Computed values

compound; space group; theory; remark; result
BaMnFeP2; I-4m2; r²SCAN+rVV10; -; total magnetic moment 5.46 μB per formula unit
MgZnSbN3; Cm; DFT (r2SCAN); -; magnetic moment 0.00 μB per formula unit
Li2SrCdP2; Pmc2_1; DFT (PBEsol); -; total spin moment 0.00 μB/formula unit
Y5Pd2Ag; I4/mcm; DFT (r2SCAN); -; net magnetic moment 0.62 μB/formula unit
MnHg2In4Sn2; C2/m; DFT (r2SCAN); -; magnetic moment per formula unit 0.00 μB
CuSe3I; Pmna; r²SCAN+rVV10; -; magnetic moment 0.00 μB per formula unit
Li3CoF6; Pna2_1; r²SCAN+U; the magnetic order is undecided; net moment m per formula unit 0.00 μ_B
CdMn3Te4; I-42m; DFT (r2SCAN); -; total spin moment per formula unit 0.00 μB
Li5Ni5Co2O12; C2; r²SCAN+U; -; net moment per formula unit 9.00 μB
O1-CoO2; -; vdW-DF-cx; other calculations of this phase find no net moment; magnetic moment per formula unit 0.51 μB
Cr2NbWO8; C2; DFT (r2SCAN); -; total spin moment per formula unit 7.00 μB
MnIr; Pmma; WC; -; net moment m per formula unit 0.00 μ_B
sillenite Bi12TiO20; -; DFT (r2SCAN); -; net moment 0.00 μB/formula unit
Mn2Au4Zn3; C2/m; DFT (PBEsol); other calculations of this phase find no net moment; total magnetic moment 7.86 μB per formula unit
CuSi3; P-3m1; DFT (r2SCAN); -; net magnetic moment 0.00 μB per formula unit
Cs4LiAg3Te2S2; P2; HSE06+D3; -; net moment 0.00 μB/formula unit